Bi2Sb4Se2Te7 [Cm], sheet, 2 layers by SevenNet-0+D3(BJ) (machine-learned potential) -> cleavage energy 0.43 J/m2
ZrTe2 (zirconium ditelluride) [P-3m1], 2D sheet, 5-layer-thick film by PBE+D3(BJ) -> cleavage energy 0.62 J/m2
Cd2AsI [P3m1], sheet, 2 layers by PBE+D3(BJ) -> cleavage energy 0.30 J/m2
orthorhombic Sb2Se3 [Pnma], sheet, 1 layer by DFT (LDA) -> cleavage energy 0.37 J/m2
ZrAsBr [P3m1], sheet, 2 layers by PBE+D3(BJ) -> cleavage energy 0.44 J/m2
ε-GaTe [P-6m2], sheet, 2 layers by PBE+D3(BJ) -> cleavage energy 0.32 J/m2
monoclinic InSe [C2/m], sheet, 2 layers by PBE+D3(BJ) -> cleavage energy 0.52 J/m2
GeIn2Te4 [R-3m], 2D sheet, 1-layer-thick film by r2SCAN+rVV10 -> cleavage energy 0.28 J/m2
ordered W0.5Mo0.5Te2 [Pm], 2D sheet, 2-layer-thick film by PBE+D3(BJ) -> cleavage energy 0.60 J/m2
matlockite-type calcium hydride bromide, 2D sheet, 1-layer-thick film by PBE+D3(BJ) -> cleavage energy 0.32 J/m2
PdSeO3 (palladium selenite) [P21/m], 2D sheet, 2-layer-thick film by rev-vdW-DF2 -> cleavage energy 0.41 J/m2
Sb2S3 (antimony sulfide) [C2/m], 2D sheet, 3-layer-thick film by PET-OMAD-S+D3(BJ) (machine-learned potential) -> cleavage energy 0.55 J/m2
SnPbO2 [P4/nmm], 2D sheet, 1-layer-thick film by rev-vdW-DF2 -> cleavage energy 0.34 J/m2
AsSbSTe2 [R3m], 2D sheet, 3-layer-thick film by PET-MAD-S 1.6+D3(BJ) (machine-learned potential) -> cleavage energy 0.39 J/m2
PbSnI6 [R3], 2D sheet, 2-layer-thick film by DFT (LDA) -> cleavage energy 0.17 J/m2
LiCuBr2 [P-4m2], 2D sheet, 1-layer-thick film by PBE+D3(BJ) -> cleavage energy 0.29 J/m2
ordered W0.5Mo0.5Se2 [Pmma], 2D sheet, 2-layer-thick film by rVV10 -> cleavage energy 0.47 J/m2
C (carbon) [R-3m], 2D sheet, 4-layer-thick film by DFT (LDA) -> cleavage energy 0.15 J/m2
VOCl (vanadium(III) oxychloride) [Pmmn], 2D sheet, 2-layer-thick film by PBE+D3(BJ) -> cleavage energy 0.27 J/m2
In2Al2Se3Te3 [Pm], 2D sheet, 1-layer-thick film by PBE+D3(BJ) -> cleavage energy 0.33 J/m2
HfSSe [P3m1], sheet, 3 layers by CHGNet 0.3.0+D3(BJ) (machine-learned potential) -> cleavage energy 0.46 J/m2
ordered GaTe0.5Se0.5 [R3m], 2D sheet, 2-layer-thick film by PBEsol+D3 -> cleavage energy 0.34 J/m2
In2O2ClBr [Pmm2], 2D sheet, 1-layer-thick film by PBE+D3(BJ) -> cleavage energy 0.22 J/m2
ordered WS1.5Se0.5 [P2/m], 2D sheet, 1-layer-thick film by PBE+D3(BJ) -> cleavage energy 0.56 J/m2